ordered Mg0.5Zn0.5Te in I-42d, CB electrons | r²SCAN + spin-orbit coupling | highest power factor over relaxation time (300 K): 18 ×10¹⁰ W/(m K² s) | highest power factor over relaxation time (600 K): 55 ×10¹⁰ W/(m K² s) | highest power factor over relaxation time (900 K): 89 ×10¹⁰ W/(m K² s)
NaMg(SO4)F·2H2O in P21/m, holes | r²SCAN + spin-orbit coupling (remark: The holes are so heavy that they may hop rather than move in bands, which the calculation assumes) | Seebeck coefficient at 300 K (doping 1e+18 per cm³): 748 μV/K | Seebeck coefficient at 300 K (doping 1e+19 per cm³): 550 μV/K | Seebeck coefficient at 300 K (doping 1e+20 per cm³): 352 μV/K | Seebeck coefficient at 300 K (doping 1e+21 per cm³): 160 μV/K
FePd5Sb in P4/mmm | DFT (PBEsol) | density of states within about 0.4 eV of the Fermi level: 0.543 states/eV per atom | shear modulus (Hill average): 65.87 GPa | Young's modulus (Hill average): 174.9 GPa | elastic constant C11: 226.3 GPa | elastic constant C12: 128.7 GPa | elastic constant C13: 146.0 GPa
cubic CdSe(110)/InGaAs2(100) [zincblende (110)] interface | r²SCAN+rVV10 with dielectric-dependent hybrid r²SCAN band edges (remark: not checked against measurements) | valence offset (film less substrate): -1.13 eV | conduction offset (film less substrate): 0.04 eV
ThCr2Si2-type TlCo2S2 in I4/mmm | r²SCAN + spin-orbit coupling | orbital moments (spins along c, Co): 0.075 μB | orbital moments (spins along a, Co): 0.087 μB
ZrNbCr4 in F-43m | DFT (r2SCAN) (remark: without LO-TO splitting) | highest zone-center phonon frequency: 380 cm-1
ordered Ga0.25Al0.75P0.5As0.5 in R3m | DFT-LDA | volume: 21.2 Å³/atom
ZnAl4As4Se in R3m | DFT (PBEsol) | bulk modulus: 70 GPa
BaNi2Ge2 in Pnma, dilute P solute | DFT (r2SCAN) (remark: it replaces Ge; with a chemical potential of -0.98 eV for the replaced atom) | heat of solution from its element: -1.90 eV
amorphous Ge22Te43S35 | r²SCAN with HSE06's shift (remark: a learned potential made the glass) | refractive index at 1550 nm: 3.124
PtNi4In in P-6m2 | DFT (r2SCAN) | net magnetic moment: 0.19 μB/atom
NaNi(SO4)F·2H2O in P2_1/m | r²SCAN+U | field gradient Vzz (Na): -1.10 ×10²¹ V/m² | field gradient's asymmetry (Na): 0.30 | quadrupole coupling size (Na): 2.77 MHz | highest NQR line (Na): 1.41 MHz | field gradient Vzz (Ni): 1.75 ×10²¹ V/m² | field gradient's asymmetry (Ni): 0.40